Task: estimate the DFT (r2SCAN) result for V$_{5}$Mn$_{2}$Zn$_{3}$ (space group Pmmm, No. 47).
Answer: net magnetic moment 0.00 μB/formula unit

Q: What does hybrid DFT (HSE06) give for rock-salt europous oxide?
A: The net magnetic moment is 7.0 μB/formula unit.

Task: estimate the DFT (r2SCAN) result for Zr$_{3}$Cd (space group P6$_{3}$/mmc, No. 194).
Answer: net magnetic moment 0.86 μB/formula unit

Q: What does WC give for Ni$_{2}$Cu$_{3}$Ag$_{3}$Al$_{2}$ (space group Pm, No. 6)?
A: The net magnetic moment is 0.43 μB/formula unit.

Task: estimate the optB88-vdW result for ZrMo$_{2}$ Laves phase.
Answer: net magnetic moment 0.00 μB/formula unit

Task: estimate the DFT (r2SCAN) result for B2 BeCo.
Answer: net magnetic moment 0.68 μB/formula unit

Q: What does DFT (PBEsol) give for TiCo$_{8}$ (space group C2/m, No. 12) (remark: another spin order may be lower)?
A: The net magnetic moment is 10.39 μB/formula unit.

Task: estimate the r²SCAN+rVV10 result for Th$_{2}$OCl (space group P4/nmm, No. 129).
Answer: net magnetic moment 0.00 μB/formula unit